Simulation summary

- In₆WO₁₂ in #148, In self-interstitial (Inᵢ): HSE06 (remark: further charges may be stable) zero phonon line (hole capture at charge +2) 3.39 eV, relaxation energy (hole capture at charge +2) 1.00 eV, mean phonon energy (hole capture at charge +2) 73 meV, lower bound on the Huang Rhys factor (hole capture at charge +2) 13.8, classical barrier to nonradiative capture (hole capture at charge +2) 1.43 eV, emission peak if radiative (hole capture at charge +2) 2.39 eV
- C32H36Al2Cl2CrN2S2 in P-1: r²SCAN+rVV10 electrons per atom (filled shells, N 2p) 3.9, band centre from the valence band top (filled shells, N 2p) -5.22 eV, electrons per atom (filled shells, H 1s) 0.7, band centre from the valence band top (filled shells, H 1s) -5.55 eV, electrons per atom (filled shells, Cr 3d) 4.5, band centre from the valence band top (filled shells, Cr 3d) -1.18 eV
- β-MgSO₄: r2SCAN electron Frohlich coupling 3.23, electron polaron binding 199 meV, electron polaron mass 1.0 m_e, hole Frohlich coupling 7.69, mean longitudinal polar phonon 59 meV
- Ru₂RhAl₃ in #123: LDA density of states within about 0.2 eV of the Fermi level 0.611 states/eV per atom
- α-AuTi3 in Pm-3m: HISS lowest optical phonon at the zone centre (negative if imaginary) 140.8 cm⁻¹
- B2 VRu in #221, +1.2% [111] uniaxial strain: WC density of states within about 0.2 eV of the Fermi level 1.677 states/eV per atom, mean Fermi velocity 2.991 10⁵ m/s
- WNi4 in I4/m, +2.4% uniaxial strain along [110]: MS-PBEl density of states within about 0.2 eV of the Fermi level 0.896 states/eV per atom
- MgZrV2Ge2 in I4mm: PBEsol bulk modulus 127 GPa
- LaAuGe₂ in #63: r2SCAN resistivity times mean free path along worst axis 35.7 ×10⁻¹⁶ Ω m²
- W2SeS3 in P-6m2: r²SCAN+rVV10 and r²SCAN strongest Raman line 352 cm-1, strongest Raman line percent of area 33, strongest Raman line efficiency 1400 ×10⁻⁹ per cm per sr, total Raman efficiency 4300 ×10⁻⁹ per cm per sr, mean electronic permittivity 11.00
- GdFeO4 in I41/amd: r²SCAN+U electron density of states mass 3.5 m_e, effective density of conduction states at 300 K 1.7e+20 per cm³, distance to the next conduction band of its spin 0.00 eV, distance to the conduction bottom of the other spin 1.08 eV, hole mass 1.2 m_e, hole density of states mass 0.94 m_e
- Cs3La2AcSe6 in C2/m: r²SCAN with spin–orbit coupling valence spin splitting 0.00 meV, valence spin splitting coefficient α 0.00 eV Å, conduction spin splitting 0.00 meV, conduction spin splitting coefficient α 0.00 eV Å
- Mn₃Co₂Ge₅ in #164: r2SCAN volume 14.9 Å³ per atom
- Sc2ZrN3 in P-3m1: BEEF-vdW density of states within about 0.4 eV of the Fermi level 0.185 states/eV per atom
- NdHO in P4/nmm: r2SCAN mean phonon frequency (Nd) 138 cm-1, mean phonon frequency (O) 376 cm-1, mean phonon frequency (H) 920 cm-1
- CrSi₄P₄ in #1: r2SCAN states at the Fermi level per eV per atom of its element (Cr 3d) 0.91, states at the Fermi level per eV per atom of its element (Si 3p) 0.11, states at the Fermi level per eV per atom of its element (P 3p) 0.064
- ordered Cd₀.₂₅Zn₀.₇₅Te in #215, Te-on-Cd antisite (TeCd), in the growth environment that most promotes this defect: r²SCAN+rVV10 with HSE06 band edges (remark: further charges may be stable) formation energy with Fermi level at valence band top (charge +3) 1.64 eV, formation energy with Fermi level at valence band top (charge +2) 1.01 eV, formation energy with Fermi level at valence band top (charge +1) 1.28 eV, formation energy with Fermi level at valence band top (charge 0) 1.84 eV, formation energy with Fermi level at valence band top (charge -1) 3.29 eV, formation energy with Fermi level at valence band top (charge -2) 4.70 eV
- Bi₂OSe₂ in #129, (001) facet, terminated by Se over Bi, from the bulk band edges: r²SCAN+rVV10 surface ionization energy 5.55 eV
- Ba₂ScAuO₄ in #123: LDA static permittivity 19.8
- ordered Sn₀.₇₅Ge₀.₂₅ in #115: r²SCAN+rVV10 (remark: only rough, in a semimetal) ratio of the second-greatest to the greatest of the three principal plasma energies 1
- murdochite-type Ni6MnO8 in Fm-3m: r²SCAN+DMFT at 600 K, paramagnetic largest instantaneous local moment along one axis by DMFT 3.08 μB, paramagnet's largest lasting local moment along one axis by DMFT 2.90 μB, gap of the paramagnet by DMFT 3.33 eV
- VPd₆In in #123: r2SCAN electrons per atom (filled shells, V 3d) 3.6, band centre from the Fermi level (filled shells, V 3d) -1.94 eV, electrons per atom (filled shells, Pd 4d) 9.3, band centre from the Fermi level (filled shells, Pd 4d) -2.82 eV, electrons per atom (filled shells, In 5s) 1.2, band centre from the Fermi level (filled shells, In 5s) -5.78 eV
- Sc₂Ir₃Sn₂ in #160: r²SCAN+SOC (remark: doubtful: it includes the strain energy of another functional's geometry) energy of formation -0.83 eV per atom
- Cd₂SnGeN₄ in #82: B3LYP calculated smallest direct gap 1.466 eV, shear modulus (Hill average) 65.73 GPa, Young's modulus (Hill average) 169.8 GPa, elastic constant C11 197.8 GPa, elastic constant C12 103.3 GPa, elastic constant C13 112.0 GPa
- Rb2ScPuTe4 in P2/m: r²SCAN+rVV10 energy of formation -1.45 eV per atom
- Sc₂Ni₂Be in #15: r2SCAN reflectance (450 nm) 53 %, reflectance (550 nm) 53 %, reflectance (633 nm) 55 %, reflectance (650 nm) 57 %
- haydeeite (Cu₃Mg(OH)₆Cl₂), at a temperature of 300 K: r²SCAN+rVV10 median speed (heat carriers along the best direction) 2.5 km/s, median lifetime (heat carriers along the best direction) 8.3 ps
- film of tetragonal AgInS₂(103) on tetragonal CuInSe₂(103), fit 3: HSE06 (remark: not checked against measurements) valence offset (film less substrate) -0.63 eV, conduction offset (film less substrate) 0.09 eV
- Zr₉Mo₄Rh in #194: r2SCAN states at the Fermi level 0.89 per eV per atom
- InTeS in #63: PET-OMAD-S (machine-learned potential) lowest optical phonon at the zone centre (negative if imaginary) 41.39 cm⁻¹
- Zr₂CuGe in #123: r2SCAN lowest optical phonon at the zone centre (negative if imaginary) 65.89 cm⁻¹
- YGa in #63: r2SCAN lowest optical phonon at the zone centre (negative if imaginary) 101.1 cm⁻¹